First-principles data

## RbNa2AuO2 in Pnnm
r2SCAN results
C11: 59.2 GPa
C12: 25.0 GPa
C13: 30.5 GPa
C22: 34.6 GPa
C23: 30.4 GPa
C33: 68.7 GPa

## C6H14F4HfN2O2 in C2/c
r2SCAN+rVV10 results
C 2p electron count per atom (filled states): 2.8
C 2p-band center vs. VBM (occupied states): -4.51 eV
O 2p electron count per atom (filled states): 4.7
O 2p-band center vs. VBM (occupied states): -3.34 eV
F 2p electron count per atom (filled states): 5.6
F 2p-band center vs. VBM (occupied states): -2.72 eV

## CSe2 (carbon diselenide) in R-3c, under 1 GPa pressure
rVV10 results
cell volume per atom: 26.0 Å^3/atom

## La2Ni3RhAs4 in P-4m2
r2SCAN results
remark: metallic, and in good metals electrons carry most of the heat
K/G: 2.22
longitudinal speed of sound: 4.95 km/s
transverse wave speed cT: 2.62 km/s
average sound speed v_avg: 2.93 km/s
Debye temperature (ΘD): 337 K
glass limit of κ_lat: 0.84 W/(m·K)

## C6H12N2S4 in C2/m
r2SCAN+rVV10 results
electron DOS effective mass: 1.0 m_0
conduction-band effective DOS at 300 K: 2.5e+19 per cm³
gap to the next-higher conduction band: 1.53 eV
hole effective mass mp*: 1.9 m_0
valence-band density-of-states effective mass: 1.9 m_0
VB effective density of states at 300 K: 6.8e+19 per cm³

## Sc2Pd3Ga in P-3m1
r2SCAN results
mean Bader effective charge QB of Sc: 1.63 e
mean Bader effective charge QB of Pd: -1.14 e
mean Bader effective charge QB of Ga: 0.16 e

## LaNi2Zn4 in P4_2/mnm
r2SCAN results
EFG Vzz (La): -10.7 ×10²¹ V/m²
electric field gradient asymmetry η at the lanthanum nucleus: 0.77
magnitude of the La quadrupole coupling constant: 53.1 MHz
highest La NQR frequency: 10.7 MHz
EFG Vzz (Ni): 6.73 ×10²¹ V/m²
electric field gradient asymmetry η at the nickel nucleus: 0.00

## Na2CeNpN4 in P2/m
r2SCAN results
electron effective mass along [010]: 2.0 m_0
electron effective mass in a direction tilted 7 degrees from the c axis: 3.3 m_0
electron eff. mass (7° off the (100) normal): 19 m_0

## Ba2Cu2FeF11 in P3_2
r2SCAN+U results
ΔE_hull: 2 meV per atom
theoretical density: 4.96 g/cc

## tetragonal trinickel phosphide
r2SCAN results
mean linear CTE at 300 K: 11.8 ppm/°C
mean coefficient of linear thermal expansion from 300 to 1000 K: 12.8 ppm/°C
αL (full QHA, 300 K): 12.6 ppm/°C
electronic component αe of the coefficient of thermal expansion: 0.1 ppm/°C
mean Gruneisen coefficient γ(300 K): 2.14
thermal pressure coefficient at 300 K: 7.6 MPa/K
experimental value: linear thermal expansion coefficient = 12.65 10⁻⁶/K (300 to 1073 K)

## LuAgPb in P6_3mc
r2SCAN results
cell volume per atom: 24.0 Å^3/atom

## LaCuAuSi2 in I-4m2
r2SCAN results
density of electronic states at εF: 0.26 per eV per atom

## Y2SiMoO8 in I-4
HSE06 results
remark: without LO-TO splitting
ω_max(Γ): 932 cm-1

## DyNi4P2 in P42/mnm
r2SCAN results
worst-axis resistivity scaling figure of merit ρ0 × λ: 19.2 ×10⁻¹⁶ Ω m²

## M-antimony(III) oxyfluoride
r2SCAN+rVV10 results
in-plane me*: 0.77 m_0
electron DOS effective mass: 0.78 m_0
conduction-band effective DOS at 300 K: 1.7e+19 per cm³
gap to the next-higher conduction band: 0.32 eV
hole effective mass mp*: 3.1 m_0
in-plane effective mass of holes: 2.9 m_0

## ordered Sc0.5Ga0.5N in R-3m
PBEsol results
elastic tensor component C13: 98.18 GPa
elastic tensor component C33: 449.2 GPa
elastic tensor component C44: 112.7 GPa
polycrystalline Poisson's ratio ν (Hill average): 0.250
polycrystalline longitudinal elastic wave velocity vl: 8.260 km/s
transverse acoustic velocity vT in polycrystalline form: 4.771 km/s

## KCuZrTe3 in Cmcm
HSE06 results
theoretical minimum direct band gap: 0.22 eV

## LiAgMnI4 in I-4
r2SCAN+U+rVV10 results
mean on-site force constant Φii of Li: 34 N/m
mean on-site force constant Φii of Ag: 41 N/m
mean on-site force constant Φii of Mn: 89 N/m
mean on-site force constant Φii of I: 58 N/m

## CuBS2 in I-42d, Be on B's site, in the growth that favours it most
r2SCAN with HSE06 band edges results
formation energy (EF = Eg/2): -0.31 eV

## MoV4 in I4/m
r2SCAN results
lowest ω_opt(Γ) (< 0 if imaginary): 202.2 cm-1

## a-Mg0.9Ga0.1O1.05/GaN stack
r2SCAN results
remark: a learned potential made the glass
ρ (insulator): 3.166 g/cc
high-frequency dielectric constant of the insulator: 2.950

## Sr4AuBi2 in R-3m
r2SCAN+rVV10 results
worst-axis resistivity scaling figure of merit ρ0 × λ: 34.3 ×10⁻¹⁶ Ω m²

## amorphous Ti33.33O66.67, lithium interstitial, site-averaged
HSE06 results
remark: this method missed its lab check; a learned potential made the glass; only 1 of 6 sites gave a value
vertical transition level (0 → +1) relative to the valence band maximum: 2.50 eV
unrelaxed charge transition level, energy below E_CBM, 0 → +1 in the 0 geometry: 1.74 eV

## Ge2ON2(110) (Cmc2_1) on a ZnAl2O4(111) (Fd-3m) substrate
r2SCAN+rVV10 with HSE06 band edges results
valence-band edge of the film above that of the substrate: 0.40 eV
conduction-band edge of the film above that of the substrate: -1.18 eV